compound	symmetry	functional	result
MoWS$_3$Te	P3m1	rev-vdW-DF2	cell volume V 119.6 Å³; number of formula units Z 1
Sb2OSe2	C2/m	r²SCAN+rVV10	cell volume V (20 atoms) 478.0 Å³; volume per atom 23.90 Å³
BaSr3	Fm-3m	DFT-PBE	cell volume V 846.9 Å³; number of formula units Z 4
Ru$_8$Nb$_3$Ti	P$\bar{4}$m2	DFT-PBE	cell volume V (Z = 1) 186.7 Å³
Sn$_3$Si$_2$C$_3$	Fmm2	TM	cell volume V (Z = 4) 542.8 Å³
Ca2AgAu3Ge2S8	P2	PET-OMAD-S (machine-learned potential)	cell volume V 355.5 Å³; number of atoms in the cell 16
W$_3$BeN$_6$	R3m	DFT-r2SCAN	cell volume V (hexagonal axes, Z = 3) 279.0 Å³
Pt$_2$Te$_3$	R$\bar{3}$m	r²SCAN+D4	cell volume V (hexagonal axes) 723.6 Å³; number of atoms in the cell 30